{"compound": "P6/mmm YGa2(10-11) on Pm-3m NiAl(110)", "method": "r²SCAN+rVV10", "interfacial work of separation [J m⁻²]": 2.50, "shortest nearest-neighbor distance across the interface [Å]": 2.44, "CPD [eV]": -0.71}
{"compound": "Gd3BiO7", "space_group": "#63", "method": "r2SCAN", "mean Gd Bader volume [Å^3]": 14.7, "mean Bi Bader volume [Å^3]": 12.7, "mean O Bader volume [Å^3]": 14.4}
{"compound": "Ca3PtZn8", "space_group": "#166", "method": "r2SCAN", "interband imaginary permittivity ε″ at 0.5 eV": 137, "interband imaginary permittivity ε″ at 0.75 eV": 64, "interband imaginary permittivity ε″ at 1 eV": 37, "interband imaginary permittivity ε″ at 1.25 eV": 24, "interband imaginary permittivity ε″ at 1.5 eV": 17, "interband imaginary permittivity ε″ at 2 eV": 22}
{"compound": "Cs4MgCdPb2", "space_group": "#12", "method": "r2SCAN", "energy above the convex hull [meV per atom]": 0.0, "cohesive energy [eV/atom]": 1.66, "ρ [g/cc]": 4.65, "E_form (SOC) [eV/atom]": -0.283}